Calculated properties

Compound & Space group & Functional & Linear thermal expansion coefficient along the a axis at room temperature (HSE06) [×10⁻⁶ K⁻¹] & HSE06 α_b at room temperature [×10⁻⁶ K⁻¹] & Coefficient of linear thermal expansion α_c along c at room temperature calculated with the HSE06 hybrid functional [×10⁻⁶ K⁻¹] & Minimum principal thermal expansivity at room temperature calculated with HSE06 [×10⁻⁶ K⁻¹] & Highest directional linear thermal expansivity at room temperature calculated with HSE06 [×10⁻⁶ K⁻¹] \\
\hline
MgSiF6 & R-3 & first-order quasi-harmonic phonons in HSE06 (with r2SCAN's k-mesh correction) & 28.9 & 28.9 & 4.6 & 4.6 & 28.9 \\